Formula & Symmetry & Case & Method & Static refractive index in the independent-particle approximation & Δn(ω→0) in the IPA \\
\hline
ZnGeAsP & I2$_{1}$2$_{1}$2$_{1}$, #24 & gap: HSE06, wavelength: 589, thickness: 500 & r2SCAN with independent particles and HSE06's gap, at long wavelengths & 3.263 & 0.032 \\